Computed values

Mg3CdSe4 [P-43m] | r²SCAN | electron-phonon coupling λ with 0.1 holes per atom in r2SCAN: 0.54 | logarithmic mean energy of the phonons that couple with 0.1 holes per atom in r2SCAN: 5.6 meV | superconducting temperature by anisotropic theory with 0.1 holes per atom in r2SCAN: 0.8 K | superconducting temperature with 0.1 holes per atom in r2SCAN: 0.8 K